NbPd, thin film exposing the (100) face, about 9 Å thick (on the ordered crystal's own axes), with Ta for the outermost Nb by DFT (LDA) -> work function Φ 4.8 eV
Ra2CmSbO6 (Fm-3m) by r²SCAN shifted to the HSE06 gap -> direct absorption onset at α = 10 μm⁻¹ 5.39 eV, direct absorption coefficient at 589 nm 0.00 per μm, ideal solar cell efficiency for a 0.5 μm thick absorber with direct absorption only 0.0 %
BaAc2BeS5 (I4/mcm) by DFT-r2SCAN -> energy offset between the first and second valence bands 0.00 eV
MgNb2O6 (C2/m) by DFT-PBEsol -> Debye characteristic temperature from elastic data 460.8 K